{"compound": "tetragonal Fr2AuScBr2Cl4", "space_group": "I4/mmm, tetragonal", "method": "GGA-PBEsol", "harmonic mean of the directional hole effective masses [m₀]": 0.760}